Computed values

[DFT (LDA)] Ga8PAs4Sb3 (Cm), neutral Ga monovacancy (site 5 of 8), simulation box of 32 atoms: calculated energy gap between occupied and unoccupied states = 0.000 eV